r2SCAN predicts that antiperovskite Pr3AlC has an E_above_hull of 36 meV per atom, a density of states at the Fermi energy of 0.40 per eV per atom, an unrenormalised electronic heat capacity coefficient of 4.70 mJ/(mol K²) and a mass per unit volume of 5.60 g/cm^3.